Computed values

| Formula | Space group | Theory | Result |
|---|---|---|---|
| PdCuIn | P3m1 | PBE | conventional cell volume (3 atoms) 48.92 Å³ |
| rhombohedral Ta3CP2 | No. 155 | PBEsol | conventional cell volume (hexagonal axes, Z = 3) 255.1 Å³; volume per atom 14.17 Å³ |